Computed values

wurtz-stannite Ag₂CdSiS₄, Cd vacancy / r2SCAN with HSE06 band edges (remark: further charges may be stable) / acceptor ionization energy (0/−): 0.10 eV / trap depth Ec − Et (0/−): 2.10 eV / trap level Et − Ev (−/2−): 0.91 eV / trap depth Ec − Et (−/2−): 1.29 eV
orthorhombic Y₂SSe₂ (Immm, no. 71) / DFT (LDA) / lowest optical phonon frequency at Γ (imaginary shown as negative): 95.21 cm^-1